First-principles data

PBEsol gives La₂Zn₂GeIn (space group #38) a unit-cell volume of 282.0 Å³ and a number of formula units Z of 2. PET-OMAD-S (machine-learned potential) predicts that Cu₂CdSnSe₂Te₂ (space group #42) has a unit cell volume of 854.0 Å³ and a number of atoms in the cell of 32. MACE-MPA-0 (machine-learned potential) gives Zr₂ZnN (space group #63) a unit cell volume (Z = 4) of 251.5 Å³. PBEsol predicts that ordered Rb₃Au₂Br₀.₅Cl₀.₅ (space group #139) has a unit-cell volume (24 atoms) of 777.6 Å³. PET-OMAD-S (machine-learned potential) predicts that Al₂AsP (space group #11) has a cell volume V of 178.9 Å³ and a number of formula units Z of 2. PBEsol gives ordered MoGe₀.₅Si₁.₅ (space group #5) a unit cell volume of 163.6 Å³, a number of atoms in the cell of 12 and a volume per atom of 13.63 Å³. MACE-MPA-0 (machine-learned potential) predicts that stannic oxide (space group #181) has a unit cell volume of 206.6 Å³ and a number of formula units Z of 3. r2SCAN gives LiNiN (space group Pmc21) a cell volume V of 76.44 Å³, a number of atoms in the cell of 6 and a volume per atom of 12.74 Å³. PET-MAD-S 1.6 (machine-learned potential) predicts that Cu₂CdTiS₄ (space group #121) has a cell volume of 320.4 Å³, a number of formula units Z of 2 and a volume per atom of 20.02 Å³. PBE gives SbAlPAs (space group #156) a volume of the unit cell (Z = 1) of 115.0 Å³. r2SCAN gives Hg5Zn2S7 (space group I-4m2) a volume of the unit cell (28 atoms) of 672.2 Å³. PET-OMat-S (machine-learned potential) predicts that Ti₂V₃Mo₃ (space group #25) has a cell volume of 120.6 Å³ and a number of atoms in the cell of 8. rev-vdW-DF2 gives IrI₄F₂ (space group #139) a volume of the conventional unit cell of 387.0 Å³ and a number of atoms in the cell of 14. r2SCAN gives ordered Hf₀.₅Zr₀.₅SiO₄ (space group #21) a unit cell volume of 271.5 Å³ and a number of atoms in the cell of 24. PBEsol gives Ru5IrNi3 (space group P31m) a unit cell volume (9 atoms) of 113.8 Å³. HSE06 gives RbSrSb (space group #129) a unit cell volume (6 atoms) of 277.0 Å³. AM05 gives HfNiSi₂ (space group #31) a volume of the unit cell of 109.7 Å³ and a number of formula units Z of 2. PBEsol gives BaTiRuO₆ (space group #162) a unit cell volume (18 atoms) of 260.7 Å³. rev-vdW-DF2 predicts that Sn2AsBr (space group Amm2) has a unit-cell volume (8 atoms) of 222.1 Å³ and a volume per atom of 27.76 Å³. r2SCAN gives Hf₄CdIn₂ (space group #65) a unit cell volume (14 atoms) of 298.2 Å³. r2SCAN gives FeCo₇ (space group #123) a unit cell volume (8 atoms) of 87.60 Å³. r2SCAN gives Li₇O₂Cl₃ (space group #139) a conventional cell volume of 299.0 Å³ and a number of atoms in the cell of 24. vdW-DF-C09 gives ScY2Ga2N5 (space group Imm2) a unit cell volume of 292.1 Å³ and a number of atoms in the cell of 20. PET-OMat-S (machine-learned potential) gives PbZnSeTe (space group #160) a conventional cell volume (hexagonal axes) of 350.4 Å³, a number of atoms in the cell of 12 and a volume per atom of 29.20 Å³.